Calculated properties

Formula  Space group  Functional  Result
YbAg3Al2  Cmmm  r2SCAN meta-GGA  convex hull distance ΔE_hull 0.0 meV/atom; crystal binding energy relative to isolated atoms 3.25 eV per atom; N(EF) 0.57 per eV per atom; Sommerfeld parameter γ from the bare DOS at EF 8.04 mJ/(mol K²); density ρ 7.93 g/cm^3; energy of formation including the spin-orbit interaction -0.286 eV per atom
HfAgZn2  Cmcm  r2SCAN meta-GGA  convex hull distance ΔE_hull 127 meV/atom; crystal binding energy relative to isolated atoms 3.13 eV per atom; N(EF) 0.52 per eV per atom; Sommerfeld parameter γ from the bare DOS at EF 4.88 mJ/(mol K²); density ρ 10.37 g/cm^3; energy of formation including the spin-orbit interaction -0.088 eV per atom
CaAgIn3  I4mm  r2SCAN meta-GGA  convex hull distance ΔE_hull 34 meV/atom; crystal binding energy relative to isolated atoms 2.78 eV per atom; N(EF) 0.29 per eV per atom; Sommerfeld parameter γ from the bare DOS at EF 3.40 mJ/(mol K²); density ρ 6.44 g/cm^3
Ca13Al14  C2/m  r2SCAN meta-GGA  convex hull distance ΔE_hull 2 meV/atom; crystal binding energy relative to isolated atoms 3.16 eV per atom; N(EF) 0.50 per eV per atom; Sommerfeld parameter γ from the bare DOS at EF 31.9 mJ/(mol K²); density ρ 2.14 g/cm^3
Ca5AgGa2  I4/mcm  r2SCAN meta-GGA  convex hull distance ΔE_hull 15 meV/atom; crystal binding energy relative to isolated atoms 2.74 eV per atom; N(EF) 0.70 per eV per atom; Sommerfeld parameter γ from the bare DOS at EF 13.20 mJ/(mol K²); density ρ 3.16 g/cm^3
KPb2OsO6  P21/c  r2SCAN meta-GGA  convex hull distance ΔE_hull 16 meV/atom; crystal binding energy relative to isolated atoms 4.49 eV per atom; N(EF) 0.17 per eV per atom; Sommerfeld parameter γ from the bare DOS at EF 4.0 mJ/(mol K²); density ρ 7.92 g/cm^3; energy of formation including the spin-orbit interaction -1.269 eV per atom
Pd2Pt3Zn3  Immm  r2SCAN meta-GGA  convex hull distance ΔE_hull 33 meV/atom; crystal binding energy relative to isolated atoms 4.18 eV per atom; N(EF) 0.37 per eV per atom; Sommerfeld parameter γ from the bare DOS at EF 7.04 mJ/(mol K²); density ρ 14.29 g/cm^3; energy of formation including the spin-orbit interaction -0.454 eV per atom
Zr4SiC2Sb  P-6m2  r2SCAN meta-GGA  convex hull distance ΔE_hull 102 meV/atom; crystal binding energy relative to isolated atoms 6.51 eV per atom; N(EF) 0.47 per eV per atom; Sommerfeld parameter γ from the bare DOS at EF 8.80 mJ/(mol K²); density ρ 6.55 g/cm^3; energy of formation including the spin-orbit interaction -0.858 eV per atom
La3Os  Pnma  r2SCAN meta-GGA  convex hull distance ΔE_hull 22 meV/atom; crystal binding energy relative to isolated atoms 5.14 eV per atom; N(EF) 1.11 per eV per atom; Sommerfeld parameter γ from the bare DOS at EF 10.48 mJ/(mol K²); density ρ 8.03 g/cm^3; energy of formation including the spin-orbit interaction -0.152 eV per atom
Ca3Rh8In  R3m  r2SCAN meta-GGA  convex hull distance ΔE_hull 45 meV/atom; crystal binding energy relative to isolated atoms 4.72 eV per atom; N(EF) 0.89 per eV per atom; Sommerfeld parameter γ from the bare DOS at EF 25.3 mJ/(mol K²); density ρ 8.50 g/cm^3
HfMnIr2  P4/mmm  r2SCAN meta-GGA  convex hull distance ΔE_hull 0.0 meV/atom; crystal binding energy relative to isolated atoms 6.80 eV per atom; N(EF) 0.29 per eV per atom; Sommerfeld parameter γ from the bare DOS at EF 2.72 mJ/(mol K²); density ρ 16.46 g/cm^3; energy of formation including the spin-orbit interaction -0.831 eV per atom
V3W2Cr4  P-3m1  r2SCAN meta-GGA  convex hull distance ΔE_hull 80 meV/atom; crystal binding energy relative to isolated atoms 4.84 eV per atom; N(EF) 0.49 per eV per atom; Sommerfeld parameter γ from the bare DOS at EF 10.35 mJ/(mol K²); density ρ 10.38 g/cm^3; energy of formation including the spin-orbit interaction 0.046 eV per atom
ordered Mg1.5Cd1.5Rh  P-62m  r2SCAN meta-GGA  convex hull distance ΔE_hull 22 meV/atom; crystal binding energy relative to isolated atoms 2.70 eV per atom; N(EF) 0.39 per eV per atom; Sommerfeld parameter γ from the bare DOS at EF 3.64 mJ/(mol K²); density ρ 7.05 g/cm^3
Sc4RhPd5  C2/m  r2SCAN meta-GGA  convex hull distance ΔE_hull 44 meV/atom; crystal binding energy relative to isolated atoms 5.11 eV per atom; N(EF) 0.44 per eV per atom; Sommerfeld parameter γ from the bare DOS at EF 10.4 mJ/(mol K²); density ρ 8.10 g/cm^3
Sc5SbTe4  I4/m  r2SCAN+rVV10  convex hull distance ΔE_hull 53 meV/atom; crystal binding energy relative to isolated atoms 4.67 eV per atom; N(EF) 0.68 per eV per atom; Sommerfeld parameter γ from the bare DOS at EF 16.1 mJ/(mol K²); density ρ 5.65 g/cm^3; energy of formation including the spin-orbit interaction -1.271 eV per atom
Ca4Pd2N  I4/mmm  r2SCAN meta-GGA  convex hull distance ΔE_hull 108 meV/atom; crystal binding energy relative to isolated atoms 3.71 eV per atom; N(EF) 0.48 per eV per atom; Sommerfeld parameter γ from the bare DOS at EF 7.84 mJ/(mol K²); density ρ 3.94 g/cm^3